DFT results

Formula	Space group	Theory	Remark	Result
LiSrPt	P63/mmc	DFT (PBE)	-	unit cell volume (6 atoms) 139.6 Å³; volume per atom 23.26 Å³
In5PAs4	R3m	DFT (PBEsol)	-	volume of the conventional unit cell (hexagonal axes) 828.6 Å³; number of formula units Z 3
Si2GeSn	Cm	PET-OMat-S (machine-learned potential)	-	cell volume 590.2 Å³; number of formula units Z 6
Co3NiSn2	Amm2	PET-OMat-S (machine-learned potential)	-	cell volume (Z = 2) 167.5 Å³
LuTi₂Ir₂	Fmmm, #69	SevenNet-0 (machine-learned potential)	doubtful: it relaxed to a cell whose proportions differ from the given one's by over 8%	volume of the unit cell 371.8 Å³; number of formula units Z 4
TiIrZnAl	F-43m	BLYP	-	unit cell volume 243.7 Å³; number of atoms in the cell 16
MgCu₄S₄Se	R3m, #160	PW91	-	volume of the unit cell (hexagonal axes) 591.4 Å³; number of atoms in the cell 30
CsCdP	P6₃/mmc, #194	PBEsol+D3(BJ)	-	cell volume V 180.9 Å³; number of atoms in the cell 6
CdTe3	C2/c	r2SCAN+rVV10	-	unit cell volume 1553 Å³; number of formula units Z 12
CdMnSe₂	R3̄m, #166	DFT (PBEsol)	-	volume of the conventional unit cell (hexagonal axes, Z = 3) 247.7 Å³; volume per atom 20.64 Å³
LaTi₂Mn₃	P4/mmm, #123	MACE-MPA-0 (machine-learned potential)	-	cell volume (6 atoms) 101.8 Å³
La₂FeCrO₆	P2₁/c, #14	hybrid DFT (HSE06)	-	volume of the unit cell (20 atoms) 238.4 Å³